formula  symmetry  functional  result
LaCo2Ge2  I4/mmm  HSEsol  unit cell volume 163.0 Å³; number of atoms in the cell 10
Bi₄GeSe₄  P3̄m1  r2SCAN+rVV10  unit cell volume 259.4 Å³; number of formula units Z 1; volume per atom 28.82 Å³
LaHCl₂  Cmcm  rVV10  unit cell volume (Z = 4) 363.7 Å³
Ti₂PSn  P6₃/mmc  PBEsol  unit cell volume 139.9 Å³; number of atoms in the cell 8